First-principles data

Q: What does MACE-MPA-0 (machine-learned potential) give for Bi3 Na4 Sb1 Se8 (R-3m)?
A: The unit cell volume (hexagonal axes) is 1309 Å³ and the number of atoms in the cell is 48.